First-principles data

Calculations on the 119Sn Mössbauer spectrum of EuCuSn2 (Cmcm) with DFT-r2SCAN yield an average isomer shift relative to CaSnO3 or SnO2 of 1.92 mm/s.
With DFT-r2SCAN, we obtain for the 119Sn Mössbauer spectrum of MgSn2O3 (Pnma) an average isomer shift relative to CaSnO3 or SnO2 of 2.61 mm/s.
With DFT-r2SCAN, we obtain for the 119Sn Mössbauer effect in Sn7Au5 (C2/m) an average isomer shift relative to CaSnO3 or SnO2 of 2.54 mm/s.
Calculations on the 119Sn Mössbauer effect in Sn3Sc2 (Fdd2) with DFT-r2SCAN yield an average isomer shift relative to CaSnO3 or SnO2 of 2.17 mm/s.
Calculations on the 119Sn Mössbauer effect in Sn3Ni2Ca3 (C2/m) with DFT-r2SCAN yield an average isomer shift relative to CaSnO3 or SnO2 of 1.99 mm/s.
With DFT-r2SCAN, we obtain for the 119Sn Mössbauer effect in Sn4IrRhMg2 (Amm2) an average isomer shift relative to CaSnO3 or SnO2 of 1.75 mm/s.